First-principles data

crystal, symmetry, theory, result, expt.
Ba-La-In compound BaLaIn, P4/nmm, r2SCAN, E_hull 21 meV atom⁻¹; E_coh 3.25 eV/atom; DOS(EF) 0.51 per eV per atom; bare linear specific-heat coefficient γb 3.57 mJ/(mol K²); crystallographic density Dx 5.25 g cm⁻³, -
AgPu2F8 (silver plutonium fluoride), C2/m, r2SCAN, E_hull 42 meV atom⁻¹; E_coh 4.99 eV/atom; DOS(EF) 0.68 per eV per atom; bare linear specific-heat coefficient γb 17.7 mJ/(mol K²); crystallographic density Dx 7.80 g cm⁻³; formation energy with SOC -3.505 eV/atom, -
Sc3AsTe2, C2/c, r2SCAN, E_hull 60 meV atom⁻¹; E_coh 4.67 eV/atom; DOS(EF) 0.59 per eV per atom; bare linear specific-heat coefficient γb 8.34 mJ/(mol K²); crystallographic density Dx 5.40 g cm⁻³; formation energy with SOC -1.412 eV/atom, -
Mg-Ir-Pt-Al compound MgIrPtAl, F-43m, r2SCAN, E_hull 102 meV atom⁻¹; E_coh 5.40 eV/atom; DOS(EF) 0.34 per eV per atom; bare linear specific-heat coefficient γb 3.20 mJ/(mol K²); crystallographic density Dx 12.8 g cm⁻³; formation energy with SOC -0.845 eV/atom, -
CaHf4Pd5, P4/mmm, r2SCAN, E_hull 53 meV atom⁻¹; E_coh 5.44 eV/atom; DOS(EF) 0.78 per eV per atom; bare linear specific-heat coefficient γb 18.4 mJ/(mol K²); crystallographic density Dx 11.22 g cm⁻³; formation energy with SOC -0.642 eV/atom, -
HfZr5N3 (hafnium zirconium nitride), Cmmm, r2SCAN, E_hull 2 meV atom⁻¹; E_coh 6.84 eV/atom; DOS(EF) 0.42 per eV per atom; bare linear specific-heat coefficient γb 8.91 mJ/(mol K²); crystallographic density Dx 7.80 g cm⁻³; formation energy with SOC -1.375 eV/atom, -
Sr-Au-Zn compound Sr2AuZn, P21/m, r2SCAN, E_hull 5 meV atom⁻¹; E_coh 2.64 eV/atom; DOS(EF) 0.63 per eV per atom; bare linear specific-heat coefficient γb 5.92 mJ/(mol K²); crystallographic density Dx 5.99 g cm⁻³; formation energy with SOC -0.528 eV/atom, -
hexagonal Laves phase ZrV2, -, r2SCAN, E_hull 48 meV atom⁻¹; E_coh 4.96 eV/atom; DOS(EF) 1.14 per eV per atom; bare linear specific-heat coefficient γb 8.04 mJ/(mol K²); crystallographic density Dx 6.28 g cm⁻³, "ZrV2 (Fd-3m): density 6.4 g/cm³; ZrV2 (cubic C15 Laves, Fd-3m): Sommerfeld coefficient 69 mJ/(mol K²) (retained cubic phase, separated from mixed-phase samples, heat pulse calorimetry)"
VMoN2 (vanadium molybdenum nitride), P63/mmc, r2SCAN, E_hull 38 meV atom⁻¹; E_coh 5.88 eV/atom; DOS(EF) 0.36 per eV per atom; bare linear specific-heat coefficient γb 3.36 mJ/(mol K²); crystallographic density Dx 7.64 g cm⁻³, -
Co10B3Sb, Fm-3m, r2SCAN, E_hull 88 meV atom⁻¹; E_coh 4.93 eV/atom; DOS(EF) 0.58 per eV per atom; bare linear specific-heat coefficient γb 19.2 mJ/(mol K²); crystallographic density Dx 8.67 g cm⁻³; formation energy with SOC -0.047 eV/atom, -
Ca2MnPd4As3 (calcium manganese palladium arsenide), P-4m2, r2SCAN, E_hull 79 meV atom⁻¹; E_coh 4.01 eV/atom; DOS(EF) 0.50 per eV per atom; bare linear specific-heat coefficient γb 11.7 mJ/(mol K²); crystallographic density Dx 6.93 g cm⁻³, -
Y2IrSn6, Cmmm, r2SCAN, E_hull 46 meV atom⁻¹; E_coh 4.40 eV/atom; DOS(EF) 0.39 per eV per atom; bare linear specific-heat coefficient γb 8.37 mJ/(mol K²); crystallographic density Dx 8.00 g cm⁻³; formation energy with SOC -0.512 eV/atom, -
CsPuSeF2, Cmcm, r2SCAN+rVV10, E_hull 51 meV atom⁻¹; E_coh 4.76 eV/atom; DOS(EF) 0.03 per eV per atom; bare linear specific-heat coefficient γb 0.35 mJ/(mol K²); crystallographic density Dx 6.48 g cm⁻³; formation energy with SOC -2.949 eV/atom, -
MgCoIn4, Pmma, r2SCAN, E_hull 61 meV atom⁻¹; E_coh 2.68 eV/atom; DOS(EF) 0.34 per eV per atom; bare linear specific-heat coefficient γb 4.86 mJ/(mol K²); crystallographic density Dx 7.08 g cm⁻³, -
Li3Cr2PaTe6, C2/m, r2SCAN+rVV10, E_hull 31 meV atom⁻¹; E_coh 3.69 eV/atom; DOS(EF) 0.29 per eV per atom; bare linear specific-heat coefficient γb 8.3 mJ/(mol K²); crystallographic density Dx 6.12 g cm⁻³; formation energy with SOC -0.839 eV/atom, -
Cu2AuAlSe4 (copper gold aluminum selenide), I-42m, r2SCAN, E_hull 79 meV atom⁻¹; E_coh 3.50 eV/atom; DOS(EF) 0.76 per eV per atom; bare linear specific-heat coefficient γb 14.40 mJ/(mol K²); crystallographic density Dx 6.24 g cm⁻³; formation energy with SOC -0.382 eV/atom, -
La4GeTeS2, P2/m, r2SCAN+rVV10, E_hull 46 meV atom⁻¹; E_coh 5.66 eV/atom; DOS(EF) 0.39 per eV per atom; bare linear specific-heat coefficient γb 7.28 mJ/(mol K²); crystallographic density Dx 5.92 g cm⁻³; formation energy with SOC -1.954 eV/atom, -
Mg-Pd-Ag compound Mg2Pd4Ag3, C2/m, r2SCAN, E_hull 34 meV atom⁻¹; E_coh 3.52 eV/atom; DOS(EF) 0.28 per eV per atom; bare linear specific-heat coefficient γb 5.94 mJ/(mol K²); crystallographic density Dx 9.19 g cm⁻³, -
Ca2NiN2 (calcium nickel nitride), C2/m, r2SCAN, E_hull 121 meV atom⁻¹; E_coh 4.41 eV/atom; DOS(EF) 0.07 per eV per atom; bare linear specific-heat coefficient γb 0.85 mJ/(mol K²); crystallographic density Dx 3.68 g cm⁻³, -
Pd4Ag3Te (palladium silver telluride), I4/mmm, r2SCAN, E_hull 39 meV atom⁻¹; E_coh 3.55 eV/atom; DOS(EF) 0.42 per eV per atom; bare linear specific-heat coefficient γb 7.92 mJ/(mol K²); crystallographic density Dx 10.86 g cm⁻³; formation energy with SOC -0.132 eV/atom, -
Nb3NiAl3Si2 (niobium nickel aluminum silicide), P-62m, r2SCAN, E_hull 61 meV atom⁻¹; E_coh 5.47 eV/atom; DOS(EF) 0.19 per eV per atom; bare linear specific-heat coefficient γb 4.05 mJ/(mol K²); crystallographic density Dx 5.99 g cm⁻³, -
Nb-Fe-Co compound Nb2FeCo3, P63/mmc, r2SCAN, E_hull 86 meV atom⁻¹; E_coh 5.36 eV/atom; DOS(EF) 1.11 per eV per atom; bare linear specific-heat coefficient γb 15.66 mJ/(mol K²); crystallographic density Dx 8.82 g cm⁻³, -
Zr-Pd-Zn compound Zr2Pd4Zn3, C2/m, r2SCAN, E_hull 27 meV atom⁻¹; E_coh 4.20 eV/atom; DOS(EF) 0.35 per eV per atom; bare linear specific-heat coefficient γb 7.38 mJ/(mol K²); crystallographic density Dx 9.36 g cm⁻³, -
Ag7ScF12 (silver scandium fluoride), R-3, r2SCAN, E_hull 28 meV atom⁻¹; E_coh 3.54 eV/atom; DOS(EF) 0.25 per eV per atom; bare linear specific-heat coefficient γb 11.8 mJ/(mol K²); crystallographic density Dx 5.78 g cm⁻³, -
Ca-Mg-Ag compound Ca3Mg7Ag2, R-3m, r2SCAN, E_hull 34 meV atom⁻¹; E_coh 2.14 eV/atom; DOS(EF) 0.55 per eV per atom; bare linear specific-heat coefficient γb 15.5 mJ/(mol K²); crystallographic density Dx 2.73 g cm⁻³, -
Ni4AgAl5, P4/mmm, r2SCAN, E_hull 46 meV atom⁻¹; E_coh 4.49 eV/atom; DOS(EF) 0.34 per eV per atom; bare linear specific-heat coefficient γb 8.0 mJ/(mol K²); crystallographic density Dx 6.29 g cm⁻³, -
Ni6Ir2Ge, P-1, r2SCAN, E_hull 62 meV atom⁻¹; E_coh 5.17 eV/atom; DOS(EF) 1.06 per eV per atom; bare linear specific-heat coefficient γb 22.41 mJ/(mol K²); crystallographic density Dx 12.71 g cm⁻³; formation energy with SOC -0.062 eV/atom, -
Y3Pt7Ge2 (yttrium platinum germanide), Cmmm, r2SCAN, E_hull 0.0 meV atom⁻¹; E_coh 6.09 eV/atom; DOS(EF) 0.37 per eV per atom; bare linear specific-heat coefficient γb 10.4 mJ/(mol K²); crystallographic density Dx 13.26 g cm⁻³; formation energy with SOC -1.066 eV/atom, -
CaNiAsH2, P63/mmc, r2SCAN, E_hull 0.0 meV atom⁻¹; E_coh 3.47 eV/atom; DOS(EF) 0.20 per eV per atom; bare linear specific-heat coefficient γb 2.40 mJ/(mol K²); crystallographic density Dx 4.89 g cm⁻³, -
Sc4Pd3Ga16, P4/mmm, r2SCAN, E_hull 0.0 meV atom⁻¹; E_coh 3.74 eV/atom; DOS(EF) 0.23 per eV per atom; bare linear specific-heat coefficient γb 12.7 mJ/(mol K²); crystallographic density Dx 6.83 g cm⁻³, -
Ta2NbIn, P4/mmm, r2SCAN, E_hull 44 meV atom⁻¹; E_coh 6.20 eV/atom; DOS(EF) 0.48 per eV per atom; bare linear specific-heat coefficient γb 4.52 mJ/(mol K²); crystallographic density Dx 12.59 g cm⁻³; formation energy with SOC -0.023 eV/atom, -
Sc3As (scandium arsenide), Pnma, r2SCAN, E_hull 7 meV atom⁻¹; E_coh 4.56 eV/atom; DOS(EF) 0.53 per eV per atom; bare linear specific-heat coefficient γb 4.96 mJ/(mol K²); crystallographic density Dx 4.00 g cm⁻³, -